DFT results

Calculations on In$_{3}$AlN$_{3}$P (space group #8) with MS-B86bl yield a volume of the unit cell of 264.4 Å³ and a number of atoms in the cell of 16. With HSEsol, we obtain for CuNO3 (space group R-3c) a volume of the unit cell (hexagonal axes, Z = 6) of 302.7 Å³. Calculations on NpFe$_{2}$Si$_{2}$ (space group #139) with r²SCAN (remark: doubtful: it relaxed to a cell whose proportions differ from the given one's by over 8%) yield a volume of the unit cell of 158.1 Å³ and a number of formula units Z of 2. Calculations on YSc$_{4}$AlN$_{6}$ (space group #156) with MACE-MPA-0 (machine-learned potential) yield a volume of the unit cell (Z = 1) of 138.2 Å³. With HSE, we obtain for CsYCdBr$_{6}$ (space group #149) a volume of the unit cell (Z = 1) of 373.3 Å³. With r2SCAN+rVV10, we obtain for Rb$_{2}$PbPdBr$_{6}$ (space group #225) a volume of the unit cell of 1342 Å³ and a number of atoms in the cell of 40. With r2SCAN+rVV10, we obtain for CsZnPuSe$_{3}$ (space group #63) a volume of the unit cell of 738.5 Å³, a number of formula units Z of 4 and a volume per atom of 30.77 Å³. With r²SCAN, we obtain for ordered TaAl$_{1.5}$In$_{0.5}$ (space group #69) a volume of the unit cell of 530.5 Å³ and a number of atoms in the cell of 24.